A vanadium self-interstitial in AlVO4 (space group C2/m) was studied in r2SCAN with HSE06 band edges (remark: further charges may be stable), where its free-to-bound emission linewidth at 300 K (hole capture in charge state +2) equals 0.52 eV.
Within r2SCAN+U, BaCo2(PO4)2 (space group R-3) is found to have a magnetic moment of 0.46 μB/atom.